crystal, symmetry, theory, remark, result
As2BaO8Sc, C2/m, DFT-r2SCAN, -, mean-field critical temperature 210 K; θCW 210 K; spin-wave bandwidth 407 meV
Sr3Fe2RhO9, P4/mmm, DFT-r2SCAN, -, mean-field critical temperature 885 K; θCW 885 K; spin-wave bandwidth 225 meV
4H-BaRhO3, P63/mmc, DFT-r2SCAN, -, mean-field critical temperature 540 K; θCW 540 K; spin-wave bandwidth 730 meV
AlCoNiZn, P4mm, DFT-r2SCAN, "The state that began with all its spins parallel has lost its moments, and lies 43 meV per spin above this order in r2SCAN, which is far less than parallel spins do in the model. So its spins don't follow the model, and none of these values can be relied on", mean-field critical temperature 395 K; spin-wave bandwidth 400 meV
F8Mn2Ti, C2/m, r2SCAN+U, -, mean-field critical temperature 19 K; θCW -7.8 K; spin-wave bandwidth 2.5 meV; maximum magnon velocity v_max 0.76 km/s
Co3In2Mg, P4/mmm, DFT-r2SCAN, "With all its spins parallel, the crystal lies 53 meV per spin above this order in r2SCAN, which is far less than in the model. So its spins don't follow the model, and none of these values can be relied on", mean-field critical temperature 418 K; θCW -845 K; spin-wave bandwidth 364 meV; maximum magnon velocity v_max 120 km/s
F6RuY, R-3, DFT-r2SCAN, -, mean-field critical temperature 0.52 K; θCW 0.52 K; spin-wave bandwidth 0.51 meV
CoSbY, Pnma, DFT-r2SCAN, -, mean-field critical temperature 600 K; θCW 600 K; spin-wave bandwidth 479 meV
Gd2MoO3(SeO3)3, P-1, DFT-r2SCAN, -, mean-field critical temperature 2.3 K; θCW -1.3 K; spin-wave bandwidth 0.18 meV; maximum magnon velocity v_max 0.014 km/s
CaFeMg14O16, Pmmm, DFT-r2SCAN, -, mean-field critical temperature 177 K; θCW -170 K; spin-wave bandwidth 24 meV; maximum magnon velocity v_max 15 km/s
La3Fe2Si4, C2/m, DFT-r2SCAN, -, mean-field critical temperature 532 K; θCW -596 K; spin-wave bandwidth 117 meV
F4SrV, C2/c, r2SCAN+U, -, mean-field critical temperature 64 K; θCW -64 K; spin-wave bandwidth 11 meV; maximum magnon velocity v_max 4.5 km/s; minimum magnon velocity v_min 0.12 km/s